Simulation summary

formula & space group & case & functional & remark & result \\
\hline
zinc fluosilicate (ZnSiF$_6$) & P$\bar{3}$1c, #163 & neutral Zn-site vacancy, Zn-rich growth conditions & DFT-r2SCAN & - & unrelaxed defect formation energy 10.45 eV; Δμ$_{tot}$ 2 μB \\
SnGaBaH & P3m1, #156 & N substituting for Sn & r2SCAN with HSE06 band edges & - & ε(1+/0) − E$_v$ 0.51 eV; E$_c$ − ε(1+/0) 0.31 eV; ε(0/1-) − E$_v$ 0.53 eV; E$_c$ − ε(0/1-) 0.29 eV \\
BaIrRhB2 & I-4m2 & (100) surface, 7.8 Å film & DFT (LDA) & doubtful: it includes the strain energy of another functional's geometry & surface formation energy 1.75 J/m2 \\
Al$_2$Ga$_6$N$_5$P$_3$ & Pm, #6 & C substituting for P (site 1 of 3), 1 of 6 replaced & DFT-HSE06 & doubtful & computed max. energy gap near E$_F$ 0.385 eV; total spin magnetic moment of the cell 0.500 μB; largest atomic spin magnetic moment 0.141 μB \\
NbRuSrBaO$_6$ & R$\bar{3}$m, #166 & superlattice, 2/2 stacking & DFT-r2SCAN & - & cell volume per atom 13.0 Å³ per atom \\
PtRb$_2$H$_4$ & I4/mmm, #139 & - & MS2 & - & formation enthalpy -0.39 eV atom⁻¹ \\
UCrS$_3$ & Pnma, #62 & - & DFT-r2SCAN & - & current spin polarization 100 % \\
SnPb$_3$S$_2$Se$_2$ & R$\bar{3}$m, #166 & - & TPSS & doubtful: it includes the strain energy of another functional's geometry & formation enthalpy -0.56 eV atom⁻¹ \\
RbAg$_2$TeCl$_8$ & P$\bar{1}$ & - & r2SCAN+rVV10 & - & ΔE$_{hull}$ 80 meV per atom; cohesive energy 2.62 eV atom⁻¹; theoretical density 3.68 g/cm^3; E$_{form}$ (SOC) -0.936 eV atom⁻¹ \\
Gd$_2$BaTe$_4$ & Pnma, #62 & - & r2SCAN+rVV10 & - & mass-specific isochoric heat capacity at 298 K 0.178 J/g·K \\
RhNiCa$_2$O$_6$ & P2$_1$/c, #14 & - & r2SCAN+U & - & m$_e$* (DOS) 5.1 m_e; 300 K effective density of conduction-band states N$_C$ 2.9e+20 per cm³; gap to the next-higher conduction band in the same spin channel 0.00 eV; m$_h$ 10 m_e; effective hole mass for density of states calculations 9.3 m_e; effective density of states in the valence band at 300 K 7.2e+20 per cm³ \\
Sn$_3$In$_3$Pd$_4$ & P2/c, #13 & - & DFT-PBEsol & - & density of states N(E) averaged over approximately E$_F$ ± 0.4 eV 0.376 states/eV per atom \\
AuCu$_2$Ca$_5$ & I4/mcm, #140 & - & DFT-r2SCAN & - & maximum ρλ over the transport axes 25.1 ×10⁻¹⁶ Ω m² \\
C$_7$H$_{12}$Cl$_3$NO$_4$S & P$\bar{1}$, #2 & - & r2SCAN+rVV10 & - & V$_{zz}$ at the N nucleus 2.76 ×10²¹ V/m²; asymmetry parameter of the electric field gradient at N 0.29; N NQCC (absolute value) 1.36 MHz; frequency of the uppermost N NQR line 1.12 MHz; V$_{zz}$ at the S nucleus -26.7 ×10²¹ V/m²; asymmetry parameter of the electric field gradient at S 0.62 \\
Cr$_4$AlCuTe$_8$ & F$\bar{4}$3m, #216 & - & r2SCAN+rVV10 & - & lattice vibrational free energy at 50 K 28 meV per atom; lattice vibrational free energy at 100 K 23 meV per atom; lattice vibrational free energy at 200 K 2 meV per atom; lattice vibrational free energy at 298 K -31 meV per atom; lattice vibrational free energy at 600 K -174 meV per atom; lattice vibrational free energy at 1000 K -423 meV per atom \\
Ru$_2$BaBGe$_2$ & P4/mmm, #123 & - & DFT-PBEsol & - & C$_{33}$ 87.39 GPa; C$_{44}$ 59.23 GPa; polarization-averaged intraband plasma energy 3.412 eV; ω$_p$ (basal plane) 3.540 eV; Drude ħω_p (c-axis component) 3.141 eV; (ρλ)_avg over directions 21.54 10⁻¹⁶ Ω m² \\